Computed values

We ran r²SCAN+U+rVV10 shifted to the HSE06 gap on Cl₆I₂Mn₃Na₂ (space group R-3m) and found that its n(0) is 1.83, its high-frequency dielectric constant ε_∞ is 3.37, its n(589 nm) is 1.88, its static electronic birefringence is 0.030, its birefringence Δn at 589 nm is 0.035 and its Abbe number is 29. When a neutral vacancy on the Cu sublattice in Cu₂O₃Sr (space group Cmmm) (Cu-rich) is calculated with r2SCAN, the formation energy E_f is 2.0 eV. We ran HSEsol on a (100) slab of As₂HfNi (~10 Å thick, indexed on the ordered crystal's axes, outermost As replaced by Sb) and found that its theoretical bandgap energy is 0.0 eV. When BiCa₂O₉ScSn₂ (space group Cmmm) is calculated with LDA (remark: doubtful: it includes the strain energy of another functional's geometry), the formation energy is -2.5 eV/atom. We ran r2SCAN on Ca2Pt6Ge (space group C2/m) and found that its imaginary part of the interband dielectric function at 0.5 eV is 47, its imaginary part of the interband dielectric function at 0.75 eV is 53, its imaginary part of the interband dielectric function at 1 eV is 44, its imaginary part of the interband dielectric function at 1.25 eV is 40, its imaginary part of the interband dielectric function at 1.5 eV is 37 and its imaginary part of the interband dielectric function at 2 eV is 21. When the (100) surface of LaRhNiSnSb (space group P4/nmm) (8.8 Å film) is calculated with PBEsol, the E_surf is 1.2 J/m2. We ran r2SCAN on AgAuHfTi (space group P4mm) and found that its formation energy is -0.3 eV/atom. We ran WC on the (10-10) surface of HfZr2Ru3 (space group P-3m1) (11.8 Å film) (remark: doubtful: it includes the strain energy of another functional's geometry) and found that its E_surf is 2.7 J/m2. We ran r²SCAN+rVV10 on NbNi₂Se₂Te (space group P2₁/m) and found that its ε_1 at 633 nm is 11 and its imaginary permittivity ε″ at 633 nm is 14. We ran HSE06+SOC on holes in K2SO4 (space group Pnma) (remark: The holes are so heavy that they may hop rather than move in bands, which the calculation assumes) and found that its thermoelectric power at 300 K and a carrier density of 1e+18 cm⁻³ is 739 uV/K, its thermoelectric power at 300 K and a carrier density of 1e+19 cm⁻³ is 541 uV/K, its thermoelectric power at 300 K and a carrier density of 1e+20 cm⁻³ is 346 uV/K and its thermoelectric power at 300 K and a carrier density of 1e+21 cm⁻³ is 172 uV/K. When TiVGaN (space group P-3m1) is calculated with r2SCAN, the minimum V–N interatomic distance is 2.00 Å, the minimum Ti–N interatomic distance is 2.07 Å and the minimum V–Ga interatomic distance is 2.69 Å. When HfPtSn (space group F-43m) is calculated with r2SCAN, the effective LO phonon energy ħω_LO is 23 meV. We ran r²SCAN+rVV10 on C₂₀H₁₁N₃ (space group P-1) and found that its minimum H–N interatomic distance is 1.01 Å, its minimum C–H interatomic distance is 1.08 Å, its minimum C–N interatomic distance is 1.16 Å and its C–C nearest-neighbor distance is 1.37 Å. We ran r2SCAN on GdB₂ in contact with O-terminated diamond(110) and found that its interfacial energy is -4.83 J/m2. We ran r²SCAN and HSE06 on La13Gd3O24 (space group C2) and found that its elastic stiffness constant C44 is 53.8 GPa, its elastic stiffness constant C55 is 35.9 GPa, its elastic stiffness constant C66 is 50.5 GPa, its elastic stiffness constant C15 is -0.4 GPa, its elastic stiffness constant C25 is -0.1 GPa and its elastic stiffness constant C35 is -0.5 GPa. When NTa₃ (space group C2/c) is calculated with r2SCAN, the density ρ is 15.66 g/cm3, the formation energy ΔE_cp relative to the most competing phases is 5 meV per atom, the cohesive energy E_c is 7.94 eV/atom and the density of states at the Fermi level is 0.33 per eV per atom. When KP₂S₆Sm (space group P2₁) is calculated with r2SCAN (remark: signs depend on the cell's orientation), the second harmonic generation (SHG) coefficient d22 is -6.19 pm/V, the second harmonic generation (SHG) coefficient d16 is -1.74 pm/V, the second harmonic generation (SHG) coefficient d14 is 0.85 pm/V and the second harmonic generation (SHG) coefficient d23 is 0.69 pm/V. When Br₆CsNaRu (space group C2) is calculated with r²SCAN+rVV10 shifted to the HSE06 gap, the theoretical absorption onset relative to the band gap is 0.03 eV, the direct absorption onset at α = 10 μm⁻¹ is 2.54 eV, the absorption coefficient at 589 nm from direct transitions is 0.00 per μm and the η_max of an ideal 0.5 μm thick solar cell (direct transitions only) is 15.7 %. When a (3 1 0)-oriented surface of LiSe₅Sn₄ (space group I4/m) is calculated with r²SCAN+rVV10, the E_surf is 0.4 J/m2. We ran PBEsol on Pt₇Sc (space group Fm-3m) and found that its net spin moment is 0.0 μB per atom. We ran r²SCAN+rVV10 on AsInSe (space group Pm) and found that its density ρ is 4.89 g/cm3, its formation energy ΔE_cp relative to the most competing phases is 71 meV per atom and its cohesive energy E_c is 3.19 eV/atom. We ran r2SCAN on AsNi₅Sb (space group P4/mmm) and found that its reflectivity (450 nm) is 43 %, its reflectivity (550 nm) is 54 %, its reflectivity (633 nm) is 55 % and its reflectivity (650 nm) is 55 %. We ran Boltzmann equation in r²SCAN+U on F₂FeO₄PSr (space group P2₁/c) and found that its wave-like tunneling fraction of the lattice thermal conductivity at 300 K from the Boltzmann transport equation with r2SCAN+U is 37.07 % and its mode-averaged phonon linewidth normalized by frequency at 300 K in r2SCAN with a Hubbard U correction is 3.6 %. We ran r²SCAN+rVV10 on CClLa (space group C2/m) and found that its theoretical bandgap energy is 0.0 eV.